Simulation summary

NiPd3Ga2 (space group No. 72)
functional: DFT (r2SCAN)
electron occupation of the 3d subshell per nickel atom: 8.9
barycentre of the filled part of the Ni 3d band referenced to the Fermi energy: -1.40 eV
electron occupation of the 4d subshell per palladium atom: 9.3
barycentre of the filled part of the Pd 4d band referenced to the Fermi energy: -2.96 eV
electron occupation of the 4s subshell per gallium atom: 1.2
barycentre of the filled part of the Ga 4s band referenced to the Fermi energy: -6.96 eV

PdPtSe2 (space group No. 115)
functional: DFT (r2SCAN)
electron occupation of the 4d subshell per palladium atom: 9.0
barycentre of the filled part of the Pd 4d band referenced to the Fermi energy: -2.38 eV
electron occupation of the 5d subshell per platinum atom: 8.8
barycentre of the filled part of the Pt 5d band referenced to the Fermi energy: -2.44 eV
electron occupation of the 4p subshell per selenium atom: 4.3
barycentre of the filled part of the Se 4p band referenced to the Fermi energy: -3.66 eV